{"formula": "Ti3Ga2Sn", "sg": "Cmmm", "xc": "DFT (r2SCAN)", "electrons per atom (filled shells, Sn 5s)": 1.3, "band centre from the Fermi level (filled shells, Sn 5s) [eV]": -8.40, "electrons per atom (filled shells, Sn 5p)": 2.9, "band centre from the Fermi level (filled shells, Sn 5p) [eV]": -3.72}